CsCl-type LuPd (Pm3̄m, no. 221) by r2SCAN => 300 K resistivity of 8-nm-wide square nanowires calculated with the r²SCAN functional 14.0 uOhm cm
zinc-blende AlAs (F4̄3m, no. 216), -3.6% uniaxial strain along [110] by r2SCAN => me* 0.32 m0 [lab value: unstrained AlAs (zincblende, F-43m): electron mass 0.35 m_e (300 K)]